{"compound": "tetragonal Ge₄SnSe₅", "space_group": "I4/mmm", "method": "PET-OMat-S (machine-learned potential)", "cell volume [Å³]": 481.4, "number of formula units Z": 2}
{"compound": "Co3CuN", "space_group": "Pm-3m", "method": "DFT-LDA", "volume of the conventional unit cell (Z = 1) [Å³]": 48.83}
{"compound": "monoclinic GeSiN₂O", "space_group": "P2₁", "method": "DFT (PBEsol)", "cell volume V (Z = 2) [Å³]": 128.9}
{"compound": "cubic VSi", "space_group": "P2₁3", "method": "r2SCAN meta-GGA", "unit cell volume (8 atoms) [Å³]": 104.6}
{"compound": "tetragonal ZrAuGe₂", "space_group": "P4/nmm", "method": "DFT (PBEsol)", "volume of the unit cell (Z = 2) [Å³]": 141.3}
{"compound": "MgY2Rh", "space_group": "P4/mmm", "method": "LAK", "cell volume V (4 atoms) [Å³]": 98.93, "volume per atom [Å³]": 24.73}
{"compound": "tetragonal Hf₂AgIn", "space_group": "P4/mmm", "method": "r2SCAN meta-GGA", "volume of the conventional unit cell (Z = 1) [Å³]": 81.07, "volume per atom [Å³]": 20.27}
{"compound": "orthorhombic Y₂Cu₂Ag", "space_group": "Cmmm", "method": "r2SCAN meta-GGA", "volume of the unit cell [Å³]": 203.6, "number of formula units Z": 2}
{"compound": "tetragonal Mg₂SnTe₄", "space_group": "I4̄", "method": "DFT (PBE)", "volume of the conventional unit cell (Z = 2) [Å³]": 505.1, "volume per atom [Å³]": 36.08}
{"compound": "tetragonal MnFeNi", "space_group": "I4mm", "method": "DFT (PBEsol)", "remark": "doubtful", "cell volume V [Å³]": 62.59, "number of formula units Z": 2}
{"compound": "cubic Cu₂O(SeO₃)", "space_group": "P2₁3", "method": "r2SCAN meta-GGA", "unit cell volume [Å³]": 711.2, "number of formula units Z": 8, "volume per atom [Å³]": 12.70}
{"compound": "orthorhombic Sn₂Sb₂O₄ICl", "space_group": "Amm2", "method": "MS2", "cell volume V [Å³]": 387.2, "number of formula units Z": 2}
{"compound": "chalcopyrite MgSiN2", "space_group": "I-42d", "method": "SOGGA", "conventional cell volume (Z = 4) [Å³]": 169.2}
{"compound": "rhombohedral SnGeTe₂", "space_group": "R3m", "method": "r2SCAN+rVV10", "unit cell volume (hexagonal axes) [Å³]": 354.5, "number of formula units Z": 3}
{"compound": "Ir4Ni2Pd3", "space_group": "Immm", "method": "r2SCAN meta-GGA", "unit cell volume (Z = 2) [Å³]": 246.0}
{"compound": "RbCuHgF6", "space_group": "F-43m", "method": "HSE06 hybrid DFT", "unit cell volume (36 atoms) [Å³]": 585.7, "volume per atom [Å³]": 16.27}